Simulation summary

HSE06 run on BBrMg2N2 in C2/c, No. 15, at 8 GPa finished: theoretical electronic band gap = 4.87 eV
r²SCAN+rVV10 run on Ir(111) coating on SrO(110) finished: interfacial spacing d = 2.30 Å
r²SCAN run on Ba3O12Ta4(100) surface in Im-3m, No. 229 finished: surface energy γ = 1.15 J/m²
r²SCAN run on CaIn5Rh in P4/mmm, No. 123 finished: formation enthalpy = -0.47 eV atom⁻¹
HSE06 run on Cu3Ga8Ir in Pm-3m, No. 221 finished: average volume per atom = 16.5 Å³ per atom
r²SCAN+D4 run on Te5Y(021) surface in Cmcm, No. 63 finished: E_vac − EF = 4.87 eV
r²SCAN run on Y4ON3 in Pm-3m finished: total magnetic moment per atom = 0.00 Bohr magnetons per atom
r²SCAN run on Ca5Au2Zn in I4/mcm finished: bare Drude plasma energy = 3.16 eV, lowest principal unscreened plasma frequency = 3.00 eV, lowest bulk plasmon energy = 10.45 eV, plasmonic figure of merit −ε′/ε″ at 633 nm = 1.1, solar absorptance αs (opaque) = 28 %, visible light transmission (VLT) through a 10 nm film = 44 %
r²SCAN+U run on HfMn2O6Sn in R3, No. 146 finished: shear modulus μ = 84.1 GPa, elastic modulus (E) = 219 GPa, Poisson's ratio ν = 0.30, density = 6.99 g/cc, bulk modulus = 183 GPa, elastic anisotropy (universal index) = 0.06
PBEsol run on Cr2CSn in P63/mmc finished: lowest Γ-point phonon frequency excluding acoustic modes (imaginary reported as negative) = 74.47 cm-1
r²SCAN+U run on Ni15O56PbTlY15 in C2/m, No. 12 finished: energy above the convex hull of competing phases = 69 meV/atom
r²SCAN run on IrNb6Ta in Pm-3, No. 200 finished: Fermi-level DOS including spin-orbit effects = 1.01 per eV per atom, cohesive energy including spin-orbit coupling = 6.74 eV atom⁻¹
r²SCAN+rVV10 run on Ba2InPSb in P2_1/m, No. 11 (remark: metallic, and in good metals electrons carry most of the heat) finished: B/G = 2.50, vl = 3.04 km s⁻¹, vt = 1.55 km s⁻¹, mean acoustic wave velocity = 1.74 km s⁻¹, ΘD = 156 K, glass limit of κ_lat = 0.31 W/(m·K)
r²SCAN+rVV10 run on AgK3Se2 in R-3c, No. 167 finished: formation enthalpy = -1.04 eV atom⁻¹
r²SCAN run on InMg4Sn5(001) surface in P4/mmm, No. 123, terminated by a half-occupied layer of In over Sn finished: average surface stress (fxx + fyy)/2 (positive in tension) = 1.2 N/m
r²SCAN+rVV10 run on F-43m BeTe(110) on P-4m2 Ga2AsP(100) [zincblende (110)] finished: ideal work of separation (W_sep) = 1.60 J/m², d_min (film–substrate) = 2.14 Å, interface dipole potential step ΔV = -0.144 eV
r²SCAN run on MgO8S2Tl in R-3, No. 148 finished: distance to the convex hull = 78 meV/atom, E_coh per atom = 4.34 eV atom⁻¹, density = 4.80 g/cc, formation energy with SOC = -1.626 eV atom⁻¹
r²SCAN run on MnPbRh2 in Fm-3m, No. 225 finished: absorption cross section per unit volume of a small sphere in water from 400 to 700 nm = 15 μm²/μm³, absorption cross section per unit volume of a small sphere in water from 700 to 1350 nm = 6.9 μm²/μm³
HSE06 run on BaO13Ti6(001) surface in P-1, No. 2, terminated by BaO over 3 O, from the bulk band edges finished: surface ionization potential (IP) = 7.48 eV
r²SCAN run on ClLaO4S in P2_1/c, No. 14 finished: 11 component of the elastic stiffness tensor in Voigt notation = 90.5 GPa, 12 component of the elastic stiffness tensor in Voigt notation = 41.6 GPa, 13 component of the elastic stiffness tensor in Voigt notation = 36.1 GPa, 22 component of the elastic stiffness tensor in Voigt notation = 103 GPa, 23 component of the elastic stiffness tensor in Voigt notation = 37.6 GPa, 33 component of the elastic stiffness tensor in Voigt notation = 68.5 GPa
r²SCAN+rVV10 shifted to the HSE06 gap run on K2SiSeS2 in C2/m finished: real part of the refractive index for E ∥ b at 589 nm = 1.92, 589 nm index of refraction with vibration direction nearly normal to (001) = 2.02, refractive index at 589 nm for light polarized at 8° to a = 2.07
r²SCAN+rVV10 run on ClHSTl2 in P2_1/m, No. 11 finished: density-of-states mass of conduction electrons = 0.80 m_e, NC (300 K) = 1.8e+19 per cm³, energy separation between the two lowest conduction bands = 0.20 eV, hole effective mass = 0.53 m_e, hole density-of-states effective mass = 1.0 m_e, effective density of states in the valence band at 300 K = 2.7e+19 per cm³
r²SCAN run on AlCa2Ga6 in P-3m1, No. 164 finished: product of resistivity and electron mean free path along the least favourable axis = 30.9 ×10⁻¹⁶ Ω m²
HSE06 run on 6H SiC(0001)A with a hexagonal GaN(10-10) overlayer, coincidence cell 2 (remark: this method missed its lab check) finished: valence band offset (GaN relative to SiC) = -0.82 eV, conduction band offset (GaN relative to SiC) = -0.51 eV